Simulation summary

r²SCAN predicts that the (0001) surface of Li4Ba in P63/mmc (ending in Li over 3 Li) has a WF of 2.94 eV.
r2SCAN+rVV10 predicts that Mg2Ga2SeS4 in P-3m1 has an aa component of the lattice thermal conductivity tensor at 300 K (BTE with r2SCAN force constants) of 13.13 W m-1 K-1, a lattice thermal conductivity along the b axis at 300 K (BTE, r2SCAN) of 13.13 W m-1 K-1, a κ<sub>L</sub> along c at 300 K (r2SCAN-BTE) of 1.46 W m-1 K-1, a phonon mean-free-path at a normalised accumulated thermal conductivity of 0.5 at 300 K (Peierls–Boltzmann equation, r²SCAN) of 43.5 nm, a r2SCAN-BTE orientationally averaged lattice thermal conductivity at 300 K in the isotopically pure limit of 9.47 W m-1 K-1 and a Γ<sub>4ph</sub>/Γ<sub>total</sub> of heat-carrying phonons at 300 K (r2SCAN, BTE) of 6.2 %.